First-principles data

crystalline MoWC2 on amorphous ZrO2 with 2 O/nm² between them by r²SCAN with HSE06 band edges (remark: a learned potential made the glass; doubtful) → φBp 3.429 eV
B33 HfNi (Cmcm, #63) by DFT (r2SCAN) → orbital-resolved DOS at EF for Hf 5d (eV⁻¹ per Hf atom) 0.67, orbital-resolved DOS at EF for Ni 3d (eV⁻¹ per Ni atom) 0.22